{"compound": "amorphous Ge–Te–S (48 at.% Ge, 37 at.% Te and 15 at.% S)", "method": "r2SCAN+rVV10", "remark": "a learned potential made the glass", "harmonic heat capacity at 500 K [J/(g K)]": 0.282, "harmonic heat capacity at 600 K [J/(g K)]": 0.284}
{"compound": "amorphous N54Si46 at 2.994 g/cm³", "method": "r2SCAN+rVV10", "remark": "a learned potential made the glass", "harmonic heat capacity at 100 K [J/(g K)]": 0.158, "harmonic heat capacity at 150 K [J/(g K)]": 0.313, "harmonic heat capacity at 200 K [J/(g K)]": 0.458, "harmonic heat capacity at 250 K [J/(g K)]": 0.586, "harmonic heat capacity at 300 K [J/(g K)]": 0.692, "harmonic heat capacity at 400 K [J/(g K)]": 0.850}
{"compound": "amorphous As–Sb–Te (20 at.% As, 27 at.% Sb and 53 at.% Te)", "method": "r2SCAN+rVV10", "remark": "a learned potential made the glass", "harmonic heat capacity at 500 K [J/(g K)]": 0.214, "harmonic heat capacity at 600 K [J/(g K)]": 0.215}
{"compound": "amorphous Si0.132C0.868:H (32 at.% H, mass density 2.151 g cm⁻³)", "method": "r2SCAN+rVV10", "remark": "a learned potential made the glass", "harmonic heat capacity at 100 K [J/(g K)]": 0.197, "harmonic heat capacity at 150 K [J/(g K)]": 0.368, "harmonic heat capacity at 200 K [J/(g K)]": 0.543, "harmonic heat capacity at 250 K [J/(g K)]": 0.715, "harmonic heat capacity at 300 K [J/(g K)]": 0.881, "harmonic heat capacity at 400 K [J/(g K)]": 1.17}